Within r2SCAN+rVV10, Pm-3m LuPd(110) on I4/mmm Ca4Sb2O(001) (remark: this method failed a lab check: work of separation) is found to have a work of separation of 1.12 J/m^2.
Pm-3m NiAl(110) on Pm-3m SrTiO3(110) was studied in r2SCAN+rVV10 (remark: this method failed a lab check: work of separation), where its work of separation equals 1.34 J/m^2.
Within r2SCAN+rVV10, a gold (001) coating on Si-terminated pentamolybdenum trisilicide (110) is found to have a work of separation of 2.59 J/m^2, a min(W_sep, 2γ_metal) of 2.59 J/m^2 and a film–substrate separation of 1.60 angstrom.
Within r2SCAN+rVV10, I-42d ZnGeAs2(110) on Pm-3m SrTiO3(110) is found to have a work of separation of 1.09 J/m^2, a shortest interfacial contact distance of 1.87 angstrom and an interface dipole potential step ΔV of 1.16 eV.
Within r2SCAN+rVV10, Bi2TeO6 (010) on a molybdenum trioxide (100) substrate is found to have a work of separation of 0.37 J/m^2, a shortest interfacial contact distance of 2.73 angstrom and an interface dipole potential step ΔV of 0.85 eV.
potassium (110) on an YRh2 (111) substrate, fit 4 was studied in r2SCAN+rVV10, where its work of separation equals 1.01 J/m^2, its shortest interfacial contact distance equals 3.15 angstrom and its work function of K minus that of YRh2 equals -0.968 eV.
Within r2SCAN+rVV10, P63/mmc Ti3Al(0001) on P-3m1 ZrSe2(0001) (remark: this method failed a lab check: work of separation) is found to have a work of separation of 1.80 J/m^2.
Within r2SCAN+rVV10, tetragonal germanium dioxide (110) on a copper antimony disulfide (001) substrate is found to have a work of separation of 0.70 J/m^2, a shortest interfacial contact distance of 2.03 angstrom and an interface dipole potential step ΔV of 0.46 eV.